Zn2HfO4 (P4322) / the RPA on the bulk modulus (on r2SCAN's orbitals) / bulk modulus by the RPA: 177 GPa